First-principles data

crystal  space group  method  result
Ni2In3  P-3m1  r²SCAN  cell volume 87.97 Å³; number of formula units Z 1; volume per atom 17.59 Å³
chalcostibite copper antimony disulphide  -  WC  cell volume 327.9 Å³; number of formula units Z 4
CaMg2TeO6  R3  r²SCAN  cell volume (hexagonal axes) 342.0 Å³; number of atoms in the cell 30
TiVInC  P-6m2  r²SCAN  cell volume 113.0 Å³; number of atoms in the cell 8; volume per atom 14.13 Å³
BaCu3O4  Cmmm  HSE  cell volume 240.6 Å³; number of atoms in the cell 16; volume per atom 15.04 Å³
Ta2Ru  P-3m1  PET-MAD-S 1.6 (machine-learned potential)  cell volume 98.00 Å³; number of formula units Z 2; volume per atom 16.33 Å³
Sc3AuIn2Al3  P-62m  GGA-PBEsol  cell volume (9 atoms) 175.0 Å³
Ti2RuCu  P4mm  GGA-PBEsol  cell volume (Z = 1) 56.26 Å³
BaAgZnIn2  Imm2  r²SCAN  cell volume (Z = 2) 263.0 Å³
CdLaYAl  F-43m  r²SCAN  cell volume (16 atoms) 433.2 Å³; volume per atom 27.08 Å³
SrCu  C2/m  GGA-PBEsol  cell volume 237.6 Å³; number of formula units Z 4
Pd8Ga6SnGe  R3  r²SCAN  cell volume (hexagonal axes) 736.2 Å³; number of atoms in the cell 48
CaBiO3  P2_1/c  HSE  cell volume (20 atoms) 285.9 Å³
L12 TiPd3  Pm-3m  r²SCAN  cell volume 59.22 Å³; number of formula units Z 1
Mg2ZrSnO6  P4/mmm  MACE-MPA-0 (machine-learned potential)  cell volume (10 atoms) 135.3 Å³
Sb2Te3 (antimony tritelluride)  R-3m  r2SCAN+D4  cell volume (hexagonal axes, Z = 3) 495.1 Å³; volume per atom 33.01 Å³
MgCd2S3  P-3m1  BEEF-vdW  cell volume (6 atoms) 121.0 Å³; volume per atom 20.17 Å³
SrPdC4  P6/mmm  r²SCAN  cell volume 184.7 Å³; number of formula units Z 2
FeCoPtNi  Pmmm  GGA-PBEsol  cell volume (4 atoms) 47.64 Å³
CoNi4Cu11  P4/mmm  r²SCAN  cell volume (16 atoms) 178.2 Å³; volume per atom 11.14 Å³
ScNiRu  Imma  r²SCAN  cell volume 177.6 Å³; number of formula units Z 4
MoRu2Al  Fm-3m  GGA-PBEsol  cell volume 222.0 Å³; number of formula units Z 4; volume per atom 13.88 Å³
Cs2SrMnI4Br2  I4/mmm  HSE  cell volume (Z = 2) 862.5 Å³
CsNiGeO4  P6_3  PBE+U  cell volume (Z = 2) 253.0 Å³
NaAgBi  P-6m2  r2SCAN+rVV10  cell volume (3 atoms) 73.62 Å³
ZrSn2  Fddd  HSE  cell volume 540.8 Å³; number of formula units Z 8
EuPdGa2  Cmcm  r²SCAN  cell volume 324.5 Å³; number of formula units Z 4
CsAuO2  Im-3m  r²SCAN  cell volume (Z = 12) 985.9 Å³
SnGe3O4  Pm  rev-vdW-DF2  cell volume 133.9 Å³; number of formula units Z 1
YZn3Sb3  P6_3/mmc  HSE  cell volume 371.0 Å³; number of formula units Z 2; volume per atom 26.50 Å³
PbS (lead sulphide)  I4/mmm  rev-vdW-DF2  cell volume 229.0 Å³; number of atoms in the cell 8
Cu3Au-type Ni3Sn  -  r²SCAN  cell volume 50.17 Å³; number of atoms in the cell 4